DFT results

When Ru4CrHf5 (Pmma) is calculated with DFT (r2SCAN), the electrons per atom (filled shells, Hf 5d) is 2.9, the band centre from the Fermi level (filled shells, Hf 5d) is -2.80 eV, the electrons per atom (filled shells, Cr 3d) is 5.1, the band centre from the Fermi level (filled shells, Cr 3d) is -1.83 eV, the electrons per atom (filled shells, Ru 4d) is 7.4 and the band centre from the Fermi level (filled shells, Ru 4d) is -2.82 eV.

When MgTa2O6(100) covered by IrO2(100) is calculated with r2SCAN+rVV10 (remark: this method failed a lab check: work of separation), the work of separation is 1.44 J/m².

When RhCu2TeO6 (P-1) is calculated with DFT (r2SCAN), the volume is 12.3 Å³/atom.

When Ga3AgAs2Te2 (P-4m2) is calculated with PET-OMAD-S (machine-learned potential), the elastic constant C44 is 27.40 GPa, the Poisson's ratio (Hill average) is 0.314, the longitudinal speed of sound in a polycrystal is 3.836 km/s, the transverse speed of sound in a polycrystal is 1.996 km/s and the elastic Debye temperature is 223.9 K.